{"formula": "amorphous Si0.9B0.1O1.95", "xc": "r2SCAN+rVV10", "remark": "a learned potential made the glass", "c_v (harmonic, 100 K) [J/(g K)]": 0.261, "c_v (harmonic, 150 K) [J/(g K)]": 0.410, "c_v (harmonic, 200 K) [J/(g K)]": 0.538, "c_v (harmonic, 250 K) [J/(g K)]": 0.647, "c_v (harmonic, 300 K) [J/(g K)]": 0.740, "c_v (harmonic, 400 K) [J/(g K)]": 0.885}
{"formula": "amorphous Ga0.2Ge0.14Si0.16S0.5", "xc": "r2SCAN+rVV10", "remark": "a learned potential made the glass", "c_v (harmonic, 500 K) [J/(g K)]": 0.530, "c_v (harmonic, 600 K) [J/(g K)]": 0.539}